Calculated properties

SCAN+rVV10 predicts that Sn2SeS3 (R-3m) has a unit-cell volume (hexagonal axes, 36 atoms) of 874.6 Å³ and a volume per atom of 24.29 Å³.